crystal & symmetry & method & computed E$_{g}$ [eV] \\
\hline
strontium silver copper chloride (SrAg$_{2}$CuCl$_{6}$) & P1 & r2SCAN+rVV10 & 0.49 \\